Computed values

FeCo2Al4 (I4/mmm, no. 139)
functional: PBEsol+DMFT
Sommerfeld coefficient γ: 17.654 mJ/(mol K²)

ordered Ba1.5Sr0.5NiSbO6 (P-4m2, no. 115), fixed Ba3SrNi2Bi2O12 cell
functional: PBEsol+DMFT
Sommerfeld coefficient γ: 14.78 mJ/(mol K²)

Ti2MoCo (P4/mmm, no. 123)
functional: PBEsol+DMFT
Sommerfeld coefficient γ: 12.504 mJ/(mol K²)

SrRuO4F (C2/m, no. 12), fixed CaRuO4F cell
functional: PBEsol+DMFT
Sommerfeld coefficient γ: 35.028 mJ/(mol K²)